First-principles data

r2SCAN gives hexagonal La₃RhAg₂In₃ [#189] a formation energy of -0.60 eV per atom.